Calculated properties

## C10H7F2N3O (#2)
rVV10 results
volume of the conventional unit cell: 456.0 Å³
number of formula units Z: 2

## SnOsS (#31)
GGA-PBEsol results
unit cell volume: 107.0 Å³
number of atoms in the cell: 6